{"formula": "FeNi₁₂Al₃", "sg": "P4/mmm, tetragonal", "xc": "r2SCAN meta-GGA", "energy above the ground-state hull [meV per atom]": 0.0, "cohesion energy [eV per atom]": 4.81, "Fermi-level density of states [per eV per atom]": 0.49, "bare electronic specific heat coefficient γ [mJ/(mol K²)]": 18.6, "ρ_calc [g/cc]": 7.98}
{"formula": "Sr₂NiZn₄Ga₃", "sg": "P4̄m2, tetragonal", "xc": "r2SCAN meta-GGA", "energy above the ground-state hull [meV per atom]": 86, "cohesion energy [eV per atom]": 2.59, "Fermi-level density of states [per eV per atom]": 0.39, "bare electronic specific heat coefficient γ [mJ/(mol K²)]": 9.2, "ρ_calc [g/cc]": 6.00}
{"formula": "MgRh4Al3", "sg": "P4/mmm", "xc": "r2SCAN meta-GGA", "energy above the ground-state hull [meV per atom]": 0.0, "cohesion energy [eV per atom]": 5.34, "Fermi-level density of states [per eV per atom]": 0.18, "bare electronic specific heat coefficient γ [mJ/(mol K²)]": 3.28, "ρ_calc [g/cc]": 7.97}
{"formula": "Hf₃Fe₂Co₇", "sg": "R3̄m, rhombohedral", "xc": "r2SCAN meta-GGA", "energy above the ground-state hull [meV per atom]": 89, "cohesion energy [eV per atom]": 5.33, "Fermi-level density of states [per eV per atom]": 0.99, "bare electronic specific heat coefficient γ [mJ/(mol K²)]": 28.1, "ρ_calc [g/cc]": 11.04, "E_form (SOC) [eV per atom]": -0.205}
{"formula": "Sc₄RhTe", "sg": "Pnma, orthorhombic", "xc": "r2SCAN meta-GGA", "energy above the ground-state hull [meV per atom]": 0.0, "cohesion energy [eV per atom]": 4.81, "Fermi-level density of states [per eV per atom]": 0.70, "bare electronic specific heat coefficient γ [mJ/(mol K²)]": 9.90, "ρ_calc [g/cc]": 5.26, "E_form (SOC) [eV per atom]": -0.836}
{"formula": "Nb4NiGe", "sg": "P4/mcc", "xc": "r2SCAN meta-GGA", "energy above the ground-state hull [meV per atom]": 38, "cohesion energy [eV per atom]": 6.01, "Fermi-level density of states [per eV per atom]": 0.89, "bare electronic specific heat coefficient γ [mJ/(mol K²)]": 12.66, "ρ_calc [g/cc]": 8.52}
{"formula": "C14 HfCr₂", "xc": "r2SCAN meta-GGA", "energy above the ground-state hull [meV per atom]": 107, "cohesion energy [eV per atom]": 4.34, "Fermi-level density of states [per eV per atom]": 0.57, "bare electronic specific heat coefficient γ [mJ/(mol K²)]": 4.02, "E_form (SOC) [eV per atom]": 0.102}
{"formula": "A15 Ta₃Sn", "xc": "r2SCAN meta-GGA", "energy above the ground-state hull [meV per atom]": 0.0, "cohesion energy [eV per atom]": 6.87, "Fermi-level density of states [per eV per atom]": 1.21, "bare electronic specific heat coefficient γ [mJ/(mol K²)]": 11.40, "ρ_calc [g/cc]": 14.82, "E_form (SOC) [eV per atom]": -0.092}
{"formula": "ordered BaGe₀.₅Si₀.₅", "sg": "P2₁/m, monoclinic", "xc": "r2SCAN meta-GGA", "energy above the ground-state hull [meV per atom]": 6, "cohesion energy [eV per atom]": 3.77, "Fermi-level density of states [per eV per atom]": 0.23, "bare electronic specific heat coefficient γ [mJ/(mol K²)]": 1.08, "ρ_calc [g/cc]": 4.82}
{"formula": "Gd5Fe2B6", "sg": "R-3m", "xc": "r2SCAN meta-GGA", "energy above the ground-state hull [meV per atom]": 0.0, "cohesion energy [eV per atom]": 5.53, "Fermi-level density of states [per eV per atom]": 0.51, "bare electronic specific heat coefficient γ [mJ/(mol K²)]": 15.5, "ρ_calc [g/cc]": 7.86}
{"formula": "Sc₃ZrCo₄", "sg": "P4/mmm, tetragonal", "xc": "r2SCAN meta-GGA", "energy above the ground-state hull [meV per atom]": 0.0, "cohesion energy [eV per atom]": 4.91, "Fermi-level density of states [per eV per atom]": 0.37, "bare electronic specific heat coefficient γ [mJ/(mol K²)]": 7.04, "ρ_calc [g/cc]": 6.09}
{"formula": "Sr₈IrPd₂", "sg": "C2/m, monoclinic", "xc": "r2SCAN+rVV10", "energy above the ground-state hull [meV per atom]": 95, "cohesion energy [eV per atom]": 3.13, "Fermi-level density of states [per eV per atom]": 0.55, "bare electronic specific heat coefficient γ [mJ/(mol K²)]": 14.2, "ρ_calc [g/cc]": 4.03, "E_form (SOC) [eV per atom]": -0.200}
{"formula": "Ba₆RhPd₂Au", "sg": "R3, rhombohedral", "xc": "r2SCAN meta-GGA", "energy above the ground-state hull [meV per atom]": 43, "cohesion energy [eV per atom]": 3.37, "Fermi-level density of states [per eV per atom]": 0.55, "bare electronic specific heat coefficient γ [mJ/(mol K²)]": 12.9, "ρ_calc [g/cc]": 5.56, "E_form (SOC) [eV per atom]": -0.434}
{"formula": "PdAu₂O₄", "sg": "P4/ncc, tetragonal", "xc": "r2SCAN meta-GGA", "energy above the ground-state hull [meV per atom]": 0.0, "cohesion energy [eV per atom]": 3.49, "Fermi-level density of states [per eV per atom]": 0.10, "bare electronic specific heat coefficient γ [mJ/(mol K²)]": 1.61, "ρ_calc [g/cc]": 10.43, "E_form (SOC) [eV per atom]": -0.326}
{"formula": "PdPt₄Au₄", "sg": "I4/mmm, tetragonal", "xc": "r2SCAN meta-GGA", "energy above the ground-state hull [meV per atom]": 68, "cohesion energy [eV per atom]": 4.48, "Fermi-level density of states [per eV per atom]": 0.81, "bare electronic specific heat coefficient γ [mJ/(mol K²)]": 17.19, "ρ_calc [g/cc]": 19.1, "E_form (SOC) [eV per atom]": 0.011}
{"formula": "CaCuZnGa2", "sg": "I-4m2", "xc": "r2SCAN meta-GGA", "energy above the ground-state hull [meV per atom]": 41, "cohesion energy [eV per atom]": 2.99, "Fermi-level density of states [per eV per atom]": 0.39, "bare electronic specific heat coefficient γ [mJ/(mol K²)]": 4.65, "ρ_calc [g/cc]": 5.64}
{"formula": "MgZr₂Ir₉", "sg": "P4/mmm, tetragonal", "xc": "r2SCAN meta-GGA", "energy above the ground-state hull [meV per atom]": 56, "cohesion energy [eV per atom]": 7.01, "Fermi-level density of states [per eV per atom]": 0.84, "bare electronic specific heat coefficient γ [mJ/(mol K²)]": 23.8, "ρ_calc [g/cc]": 17.68, "E_form (SOC) [eV per atom]": -0.567}
{"formula": "LaZn₁₃", "sg": "Fm3̄c, cubic", "xc": "r2SCAN meta-GGA", "energy above the ground-state hull [meV per atom]": 0.0, "cohesion energy [eV per atom]": 1.90, "Fermi-level density of states [per eV per atom]": 0.25, "bare electronic specific heat coefficient γ [mJ/(mol K²)]": 8.3, "ρ_calc [g/cc]": 7.51}
{"formula": "Mg₅InGa", "sg": "C2/c, monoclinic", "xc": "r2SCAN meta-GGA", "energy above the ground-state hull [meV per atom]": 93, "cohesion energy [eV per atom]": 2.01, "Fermi-level density of states [per eV per atom]": 0.33, "bare electronic specific heat coefficient γ [mJ/(mol K²)]": 5.46, "ρ_calc [g/cc]": 3.31}
{"formula": "MgRh₄Ir", "sg": "C2/m, monoclinic", "xc": "r2SCAN meta-GGA", "energy above the ground-state hull [meV per atom]": 99, "cohesion energy [eV per atom]": 5.21, "Fermi-level density of states [per eV per atom]": 1.33, "bare electronic specific heat coefficient γ [mJ/(mol K²)]": 18.78, "ρ_calc [g/cc]": 12.28, "E_form (SOC) [eV per atom]": -0.117}
{"formula": "Hf₄PdAl", "sg": "I422, tetragonal", "xc": "r2SCAN meta-GGA", "energy above the ground-state hull [meV per atom]": 67, "cohesion energy [eV per atom]": 5.89, "Fermi-level density of states [per eV per atom]": 0.97, "bare electronic specific heat coefficient γ [mJ/(mol K²)]": 13.68, "ρ_calc [g/cc]": 11.85, "E_form (SOC) [eV per atom]": -0.367}
{"formula": "SrMn₂C₂", "sg": "I4/mmm, tetragonal", "xc": "r2SCAN meta-GGA", "energy above the ground-state hull [meV per atom]": 46, "cohesion energy [eV per atom]": 4.77, "Fermi-level density of states [per eV per atom]": 0.26, "bare electronic specific heat coefficient γ [mJ/(mol K²)]": 3.05, "ρ_calc [g/cc]": 5.47}
{"formula": "Hf₃NbV₈", "sg": "R3m, rhombohedral", "xc": "r2SCAN meta-GGA", "energy above the ground-state hull [meV per atom]": 37, "cohesion energy [eV per atom]": 5.22, "Fermi-level density of states [per eV per atom]": 1.60, "bare electronic specific heat coefficient γ [mJ/(mol K²)]": 45.4, "ρ_calc [g/cc]": 8.85, "E_form (SOC) [eV per atom]": 0.015}
{"formula": "Ba₂Au₇Zn", "sg": "P4̄m2, tetragonal", "xc": "r2SCAN meta-GGA", "energy above the ground-state hull [meV per atom]": 71, "cohesion energy [eV per atom]": 3.47, "Fermi-level density of states [per eV per atom]": 0.32, "bare electronic specific heat coefficient γ [mJ/(mol K²)]": 7.5, "ρ_calc [g/cc]": 11.79, "E_form (SOC) [eV per atom]": -0.510}